According to r²SCAN+rVV10, SiTe in Cm (remark: elastically unstable) has a second-order elastic constant C46 of 0.0 GPa.

According to r2SCAN, Zr2PdSb3 in P-4m2 has a principal component of the electric field gradient at the zirconium site of -1.56 ×10²¹ V/m², a Zr-site field-gradient asymmetry parameter of 0.45, a magnitude of CQ(Zr) of 6.65 MHz, a position of the highest-frequency peak in the zirconium NQR spectrum of 1.92 MHz, a principal component of the electric field gradient at the palladium site of 9.76 ×10²¹ V/m² and a Pd-site field-gradient asymmetry parameter of 0.00.

At the r2SCAN level, La3 Mg1 Pd2 in P4/mmm, tetragonal shows a ΔHf of -0.53 eV atom⁻¹.

At the r2SCAN level, Pb2(BO3)Br in P321 (remark: signs depend on the cell's orientation) shows a NLO coefficient d11 of -4.64 pm/V.

According to PBEsol, N2 Rh1 Zr4 in I4/mmm, tetragonal has an incompressibility of 197 GPa.

At the HSE06 level, Al in an interstitial position in Hf16.67Si16.67O66.67 glass (remark: this method missed its lab check; a learned potential made the glass) shows a standard deviation over sites of the vertical charge transition level above the VBM, charge +2 to +3 of 0.70 eV and a standard deviation over sites of the vertical charge transition level above the VBM, charge +1 to +2 of 0.60 eV.

According to HSE06+D3(BJ), gallium oxide chloride in Pmmn, orthorhombic has a highest zone-center phonon frequency of the computed cell of 758.3 1/cm.

At the WC level, Cu2 Ge1 Se3 Te1 Zn1 in Cm, monoclinic (remark: doubtful: it includes the strain energy of another functional's geometry) shows a ΔHf of -0.28 eV atom⁻¹.

According to PBEsol, Al1 Ga1 S2 Te1 in P43, tetragonal (remark: doubtful) has a hole effective mass mh* harmonically averaged over directions of 1.712 mₑ.

According to r2SCAN, Ag1 Mn1 Se4 Zn2 in I-42m, tetragonal has a site-projected magnetic moment of Ag of -0.08 Bohr magnetons, a site-projected magnetic moment of Mn of 4.02 Bohr magnetons and a site-projected magnetic moment of Se of -0.07 Bohr magnetons.

According to r²SCAN+rVV10, Na3 Np1 Se6 Sn2 in C2/m, monoclinic has an average Bader volume of Na of 9.7 Å3, an average Bader volume of Np of 20.3 Å3, an average Bader volume of Sn of 21.7 Å3 and an average Bader volume of Se of 35.9 Å3.

According to r2SCAN, Fe1 Ir1 Si2 Y2 in P-4m2, tetragonal has a site-projected magnetic moment of Y of 0.03 Bohr magnetons.

According to r2SCAN, Cr1 Pd1 Pt4 in Pmmm, orthorhombic has a plasma energy of 3.97 eV, a root-mean-square Fermi velocity of 2.64 ×10⁵ m/s, a ρλ of 9.88 ×10⁻¹⁶ Ω m², a lowest free-carrier plasma energy of 3.39 eV, a largest principal value of ωp of 4.50 eV and a best-axis ρλ of 8.49 ×10⁻¹⁶ Ω m².

According to r²SCAN+rVV10 shifted to the HSE06 gap, C9H25NOPbSi2 in P-1, triclinic has a long-wavelength limit of the optical refractive index n∞ of 1.64, a high-frequency relative permittivity of 2.68, a refractive index n (λ = 589 nm) of 1.66, an optical birefringence (λ → ∞) of 0.046, a refractive-index anisotropy at 589 nm of 0.052 and an Abbe's number of 36.

According to r²SCAN+rVV10, Cs2Y2Te3Se in P3m1 has an average Bader volume of Cs of 39.0 Å3, an average Bader volume of Y of 16.4 Å3, an average Bader volume of Te of 48.0 Å3 and an average Bader volume of Se of 40.6 Å3.

According to r²SCAN with HSE06's shift, Si21Ag15Te56Se8 glass (remark: a learned potential made the glass) has a n(1550 nm) of 3.965.

According to r²SCAN+SOC, electrons in CdBeTe2 in Cm has a largest ratio of power factor to scattering time at 300 K with a thermopower of at least 100 μV/K in magnitude of 16 ×10¹⁰ W/(m K² s).

According to r2SCAN, beta-distrontium silicate has a high-frequency relative permittivity of 3.07, a lowest optical phonon frequency at Γ of 71 1/cm, a maximum zone-center phonon frequency with LO-TO splitting of 1024 1/cm and a mean polar phonon frequency of 153 1/cm.

According to GAM, Ag1 Nb3 O8 in Cm, monoclinic (remark: doubtful: it includes the strain energy of another functional's geometry) has a ΔHf of -1.98 eV atom⁻¹.

According to r2SCAN, the (110) face of calcium tetraboride in P4/mbm, tetragonal has a surface energy per unit area of 2.20 J/m2.

At the HSE06 level, Hf1 O6 V2 in C2/m, monoclinic (remark: without scattering by spins) shows an aa component of the lattice thermal conductivity tensor at 300 K (phonon Boltzmann equation, DFT-HSE06) of 6.52 W/m·K, a lattice thermal conductivity along the b axis at 300 K from the Boltzmann transport equation with HSE06 of 10.12 W/m·K, a component of the lattice thermal conductivity tensor along c at 300 K (DFT-HSE06, BTE) of 7.62 W/m·K, an isotropic average of κl at 300 K in the absence of isotopic disorder (HSE06 Boltzmann transport calculation) of 8.03 W/m·K and a lattice contribution to the thermal conductivity at 300 K, maximum over all directions (Boltzmann transport, HSE06) of 10.12 W/m·K.

At the r2SCAN level, europium stannate in Fd-3m, cubic shows a second-order elastic constant C11 of 301 GPa, a second-order elastic constant C12 of 111 GPa and a second-order elastic constant C44 of 93.0 GPa.

According to r2SCAN, the c-BN (110)/Au5Sn interface has an interface energy of 3.22 J/m2.

At the r2SCAN level, Y2AgAu2 in P4/mbm shows a reflectance (λ = 450 nm) of 36 %, a reflectance (λ = 550 nm) of 56 %, a reflectance (λ = 633 nm) of 67 % and a reflectance (λ = 650 nm) of 67 %.

According to HSE06, MoWN4 in Pmm2 has a cell volume per atom of 9.3 Å3/atom.

At the r²SCAN+rVV10 level, C18H8B2N4O4 in P-1, triclinic shows a ΔE_hull of 457 meV/atom, an E_coh of 5.67 eV atom⁻¹ and a volumetric mass density of 1.55 g/cm³.

As measured, BaMg(CO3)2 (norsethite, R32) has a density of 3.837 g/cm³ (single crystal, natural). At the r2SCAN level, BaMg(CO3)2 in R-3 shows a ΔE_hull of 2 meV/atom, an E_coh of 5.93 eV atom⁻¹ and a volumetric mass density of 3.84 g/cm³.

At the r²SCAN+rVV10 level, Br6 Mg1 Pu1 Tl1 in P-31c, trigonal shows a m*_DOS (electrons) of 11 mₑ, a NC (300 K) of 8.8e+20 cm^-3, an energy distance to the next-lowest conduction band with the same spin orientation of 0.00 eV, an absolute energy difference between the majority- and minority-spin conduction band edges of 1.69 eV, a density of states effective mass of holes of 22 mₑ and a Nv at 300 K of 2.6e+21 cm^-3.

At the r2SCAN level, Ag1 F6 K1 Pt1 in P-31c, trigonal shows a minimum platinum–fluorine bond distance d_min of 1.95 angstrom, a minimum silver–fluorine bond distance d_min of 2.47 angstrom and a minimum potassium–fluorine bond distance d_min of 2.63 angstrom.

According to r²SCAN+rVV10, the β-Mo2N (100)/rhombohedral MgTiO3 (0001) interface has a smallest cross-interface atomic separation of 2.10 angstrom and an interface dipole potential of 1.43 eV.

At the r²SCAN+rVV10 level, single-layer HfSe2 contacted by TiN (110) shows an unrelaxed work of adhesion of 1.364 J/m2, a vertical distance between the monolayer and the surface of 2.554 angstrom, a work function Φ of the contact of 3.080 eV and a vacuum level shift on adding the 2D layer of 1.689 eV.

At the r²SCAN+rVV10 level, Rb1 Sc1 Te2 in P63/mmc, hexagonal shows a cell volume per atom of 33.6 Å3/atom.